crystal & symmetry & theory & energy of mixing from NaCaTlSn and LiCaTlSn in the F-43m structure [meV/atom] \\
\hline
Ca$_2$LiNaSn$_2$Tl$_2$ & P-4m2, tetragonal & PET-MAD-S 1.6 (machine-learned potential) & -1.294 \\